Simulation summary

At the DFT (PBEsol) level, ZrHf2C3 in P-3m1 shows a cell volume of 74.30 Å³, a number of atoms in the cell of 6 and a volume per atom of 12.38 Å³. According to PET-OMat-S (machine-learned potential), zinc monoselenide (ZnSe) in P63/mmc has a cell volume of 78.21 Å³ and a number of atoms in the cell of 4. According to DFT (r2SCAN), Co2As in Amm2 has a unit cell volume (18 atoms) of 218.0 Å³. At the r2SCANh level, AgAlTe2 in I-42d shows a unit-cell volume of 490.1 Å³ and a number of formula units Z of 4. At the DFT (r2SCAN) level, LaMg2GeN in Cmcm shows a volume of the unit cell (Z = 4) of 377.4 Å³. According to PET-OMat-S (machine-learned potential), Hg3CdTe4 in I-42m has a unit cell volume of 590.5 Å³ and a number of atoms in the cell of 16. At the PBE+U level, La3GdAsP7 in Cc shows a unit-cell volume (Z = 4) of 1094 Å³. At the MACE-MPA-0 (machine-learned potential) level, Pt3AgSr12 in R-3 shows a unit cell volume (hexagonal axes, 48 atoms) of 2108 Å³.